Simulation summary

r2SCAN+U predicts that Sr3YFeO6 (space group R-3c) (absolute temperature 300 K) has a frequency below which heat is carried (50%) of 71 cm-1 and a frequency below which heat is carried (90%) of 223 cm-1.
r2SCAN gives BaPt2Sn2 (space group C2/m) a plasma frequency of 3.94 eV, a rms Fermi velocity of 6.71 ×10⁵ m/s, a resistivity times mean free path of 23.2 ×10⁻¹⁶ Ω m², a lowest plasma frequency of 3.79 eV, a highest plasma frequency of 4.07 eV and a resistivity times mean free path along best axis of 22.2 ×10⁻¹⁶ Ω m².